Crystal  Symmetry  Functional  Remark  Total magnetic moment [μB/formula unit]
CrF4K3S2  P-1  r2SCAN+rVV10  -  0.00
LiNaTe  Pnma  HSE06+D3  -  0.00
BaHfO7V2  Imma  HSE06  another spin order may be lower  2.00
Be8GaRh  R-3m  r²SCAN  -  0.00
BiPd  P6_3/mmc  r²SCAN  -  0.00
GaK3O8V2  P-3m1  r²SCAN  -  0.00
Cu2PtSi  P1  r²SCAN  -  0.00
Fe2MnNi2  R-3m  PBEsol  doubtful; another spin order may be lower  2.91